First-principles data

monoclinic IrMgAc2O6 (P21/c); hybrid DFT (HSE06); calculated Eg^dir 1.38 eV
monoclinic CsC3N3Se3 (C2/c); hybrid DFT (HSE06); calculated Eg^dir 2.35 eV; calculated fundamental gap including spin–orbit effects 2.33 eV